Computed values

* Ni2Ag2In5Bi (space group P3m1): DFT-PBEsol unit cell volume 206.2 Å³, number of atoms in the cell 10
* HgPbSb2Te5 (space group P3m1): rev-vdW-DF2 conventional cell volume (9 atoms) 287.6 Å³
* Ag2ZnAlS4 (space group I-4): DFT-r2SCAN unit-cell volume (Z = 2) 338.9 Å³
* HfZrO4 (space group I4_1/a): DFT-r2SCAN volume of the conventional unit cell 267.0 Å³, number of atoms in the cell 24
* Al6ON3 (space group P3m1): DFT-r2SCAN volume of the unit cell (80 atoms) 941.6 Å³
* InGaN2 (space group I-42d): PET-OMAD-S (machine-learned potential) conventional cell volume (16 atoms) 212.8 Å³, volume per atom 13.30 Å³
* ZrHfN2 (space group P-6m2): PET-OMAD-S (machine-learned potential) volume of the conventional unit cell 46.13 Å³, number of formula units Z 1
* Cu5Pt7 (space group P3m1): PET-OMat-S (machine-learned potential) volume of the conventional unit cell (12 atoms) 171.4 Å³